Computed values

Formula	Space group	System	Method	Remark	Result
Zr2SnC MAX phase	P63/mmc, #194	-	r2SCAN meta-GGA	-	Re(ε) at 633 nm 4.4; imaginary permittivity ε″ at 633 nm 16
GeTiSe3	R-3	-	r2SCAN+D3(BJ)	-	lattice parameter a 6.363 Å; lattice parameter c 19.42 Å; ρ_calc 5.230 g/cm^3; average nearest-neighbor distance ⟨d_NN⟩ 2.422 Å; distance from titanium to the closest atom in its first coordination shell 2.624 Å; longest Ti–neighbour distance in the first coordination sphere 2.627 Å
amorphous Y2O3	-	electrons trapped by the film itself, mean over sites	HSE06 hybrid DFT	this method failed its lab check; a learned potential made the glass	(0/-1) CTL above the VBM 4.74 eV; (0/-1) CTL below the CBM 0.46 eV; (-1/-2) CTL above the VBM 4.90 eV; (-1/-2) CTL below the CBM 0.29 eV; (0/-2) CTL above the VBM 4.82 eV; (0/-2) CTL below the CBM 0.37 eV
non-crystalline Y15Al25O60	-	-	r2SCAN+rVV10	a learned potential made the glass	density d 3.98 g/cm^3